Simulation summary

- α-PbF2: WC unit-cell volume (12 atoms) 187.7 Å³
- BaAg4Zn (space group P-6m2): r2SCAN meta-GGA unit-cell volume (Z = 1) 133.1 Å³
- CuAuI2 (space group Cmme): r2SCAN+D3 unit-cell volume (16 atoms) 466.2 Å³, volume per atom 29.14 Å³
- WPd3 (space group P63/mmc): HSE06 hybrid DFT unit-cell volume (8 atoms) 117.9 Å³, volume per atom 14.74 Å³
- K2TeCl4 (space group I4/mmm): LAK unit-cell volume 423.7 Å³, number of atoms in the cell 14
- Cu6TeSe5 (space group P3m1): GGA-PBE unit-cell volume (12 atoms) 253.3 Å³
- LiDyIn2F6 (space group R3m): r2SCAN meta-GGA unit-cell volume (hexagonal axes, Z = 3) 471.3 Å³
- VO2(R): MACE-MPA-0 (machine-learned potential) (remark: doubtful: it relaxed to a cell whose proportions differ from the given one's by over 8%) unit-cell volume 62.04 Å³, number of formula units Z 2